DFT results

LiYO2 (space group P4/nmm) | rev-vdW-DF2 | E_f: -3.02 eV per atom
Nb5Cr4Fe (space group P4/mmm, #123) | PBEsol | E_f: 0.02 eV per atom